Computed values

Within mBEEF, Cr3N (#182) (remark: doubtful: it includes the strain energy of another functional's geometry) is found to have a formation enthalpy of 0.07 eV/atom.
Within r2SCAN+rVV10, the cubic TlBr(110)/rhombohedral InSe(0001) interface is found to have a work per unit area to separate the interface into two free surfaces of 0.25 J/m², a shortest distance across the interface of 3.46 Å and an interface dipole potential step ΔV of 0.06 eV.
Within r2SCAN, Mg2PbSiSb4 (I-4) (+0.8% biaxial strain in the (001) plane) is found to have an average volume per atom of 33.4 A^3/atom.
Within HSE06, Li2O5Si2 (#13) is found to have a calculated smallest valence-to-conduction band separation at the same k-point of 7.36 eV.
Ag8GaIn4 (#25) was studied in r2SCAN, where its electronic density of states at the Fermi level N(EF) equals 0.32 per eV per atom.
Within r2SCAN, BiNTi6 (#166) is found to have a product of resistivity and electron mean free path along the least favourable axis of 26.4 ×10⁻¹⁶ Ω m².
CaInSbSe (#160) was studied in rMS-RPBEl, where its electron band mass equals 0.06 m₀.
Within r2SCAN, Ag3Au4Cu2 (#12) is found to have a lightness (L*) of 87, a CIELAB a* (+ red, − green) of 4, a color parameter b* of 16 and a CIELAB chroma C* of 17.
Cu2S2Se2SnZn (#42) was studied in r2SCAN, where its calculated Eg equals 0.14 eV.
Within r2SCAN, Ag5La6Sc (#65) (remark: metallic, and in good metals electrons carry most of the heat) is found to have a bulk/shear modulus ratio of 3.11, a longitudinal wave speed cL of 3.18 km/s, a S-wave velocity VS of 1.51 km/s, a mean sound velocity vm of 1.70 km/s, a Debye temperature (ΘD) of 166 K and an amorphous limit of the lattice thermal conductivity of 0.37 W m-1 K-1.
Al4CoIrY2 (#38) was studied in r2SCAN, where its principal EFG component Vzz at the Co site equals -1.71 ×10²¹ V/m², its quadrupole asymmetry parameter for cobalt equals 0.97, its size of the Co NMR quadrupolar coupling CQ equals 17.4 MHz and its highest pure quadrupole resonance frequency of cobalt equals 3.35 MHz.
Within r2SCAN, CoPdSi (Pnma) is found to have a D_calc of 8.65 g/cm3, a signed distance to the hull of all other phases (positive above) of 56 meV per atom, an E_coh per atom of 4.94 eV/atom and a DOS at the Fermi level of 0.40 per eV per atom.